Calculated properties

MoSi2 in P6222; GGA-PBE; magnetic moment 0.0 μ_B/atom